According to r2SCAN, IrGe$_2$ in P6/mmm (remark: doubtful) has a Fermi velocity averaged over the Fermi surface of 5.332 10⁵ m/s.